First-principles data

| crystal | symmetry | theory | result |
|---|---|---|---|
| TiSi₂O₆ | C2 | SevenNet-l3i5 (machine-learned potential) | volume of the unit cell 278.8 Å³; number of atoms in the cell 18 |
| In2GaAs2Sb | Imm2 | r2SCAN meta-GGA | volume of the unit cell (Z = 2) 342.5 Å³ |
| Mg-Cd-In compound Mg₄CdIn | P4/mmm | r2SCAN meta-GGA | cell volume V (6 atoms) 133.3 Å³ |
| Ni-Zn-Ga-Pb compound Ni₃Zn₃GaPb | Amm2 | DFT (PBEsol) | conventional cell volume 222.1 Å³; number of formula units Z 2 |
| In4Al2B2Sb3As5 | P1 | r2SCAN meta-GGA | volume of the conventional unit cell 402.1 Å³; number of atoms in the cell 16 |
| Heusler Co2FeGe | Fm-3m | LAK | unit cell volume 193.3 Å³; number of atoms in the cell 16; volume per atom 12.08 Å³ |
| sodium palladium hydride (NaPd₃H₂) | Cmmm | r2SCAN meta-GGA | unit cell volume 136.7 Å³; number of atoms in the cell 12 |
| B3NP2 | Imm2 | GFN1-xTB (tight binding) | conventional cell volume (Z = 2) 116.9 Å³ |
| Pr₄Ge₂I₃ | P3̄m1 | rev-vdW-DF2 | cell volume V (9 atoms) 302.6 Å³ |
| Ta-Mn-Al compound TaMn₄Al₃ | P4/mmm | r2SCAN+rVV10 | unit cell volume (Z = 1) 114.3 Å³ |
| Zn₄Mg₄S₅Se₃ | P3m1 | r2SCAN meta-GGA | cell volume 357.1 Å³; number of formula units Z 1; volume per atom 22.32 Å³ |
| Cu | R3̄m | HSE06 hybrid DFT | cell volume (hexagonal axes, 9 atoms) 107.9 Å³ |
| W2AuAl | I4/mmm | DFT (PBEsol) | cell volume V (Z = 2) 124.6 Å³ |
| HfLi₂Br₂I₄ | C2/m | TM | conventional cell volume (Z = 2) 622.5 Å³ |
| cesium lithium scandium bromide (CsLi₂ScBr₆) | R3̄ | DFT (PBEsol) | unit cell volume (hexagonal axes, 30 atoms) 991.3 Å³ |
| PtNbSe₂Te₂ | P2/m | optB88-vdW | unit cell volume 161.3 Å³; number of atoms in the cell 6; volume per atom 26.88 Å³ |
| alpha-Sn₄Ir | - | r2SCAN+rVV10 | cell volume 345.3 Å³; number of formula units Z 3 |
| Mg-Ni-Be compound MgNi₅Be₄ | P4/mmm | r2SCAN meta-GGA | volume of the unit cell (Z = 1) 96.10 Å³ |
| B3 BeSe | - | DFT (PBEsol) | conventional cell volume (8 atoms) 135.4 Å³ |
| La₂C₃N₆ | C2/m | DFT (PBE) | unit cell volume 439.1 Å³; number of atoms in the cell 22 |
| Co2Cu3Al3 | P-6m2 | DFT (PBE) | unit-cell volume 105.6 Å³; number of formula units Z 1 |
| Ta | Im3̄m | PBE+D3(BJ)-ATM+SOC | volume of the conventional unit cell 35.71 Å³; number of atoms in the cell 2 |
| TiV3Mn4 | C2/m | PET-OMat-S (machine-learned potential) | volume of the conventional unit cell 389.7 Å³; number of atoms in the cell 32; volume per atom 12.18 Å³ |
| H₂NbBiO₆ | R3̄ | DFT (PBEsol) | conventional cell volume (hexagonal axes, Z = 3) 284.9 Å³ |
| rubidium bismuth plutonium oxide (Rb₄BiPu₃O₁₂) | P1̄ | r2SCAN+U | unit cell volume (Z = 2) 667.6 Å³; volume per atom 16.69 Å³ |
| RbNa3HF3 | Pm-3m | r2SCAN+rVV10 | volume of the conventional unit cell 129.7 Å³; number of formula units Z 1 |
| Fe-Pd-Ni compound Fe₄Pd₄Ni₅ | I4/m | PET-OMat-S (machine-learned potential) | cell volume 329.5 Å³; number of atoms in the cell 26; volume per atom 12.67 Å³ |
| zirconium molybdenum sulfide (ZrMoS₄) | P6̄m2 | PBE+D3(BJ) | cell volume (6 atoms) 115.8 Å³; volume per atom 19.31 Å³ |
| UCs₂O₂Br₄ | C2/m | r2SCAN meta-GGA | volume of the unit cell (18 atoms) 604.8 Å³ |
| protactinium molybdenum oxide (PaMoO₅) | C2/c | HSE06 hybrid DFT | volume of the unit cell (28 atoms) 387.0 Å³ |
| Ca-Pd-Bi compound Ca₂Pd₂Bi | Fdd2 | r2SCAN meta-GGA | cell volume (Z = 8) 956.4 Å³ |
| Co-Ni-Al compound CoNi₂Al₃ | P4/mmm | DFT (PBEsol) | unit cell volume 69.84 Å³; number of atoms in the cell 6; volume per atom 11.64 Å³ |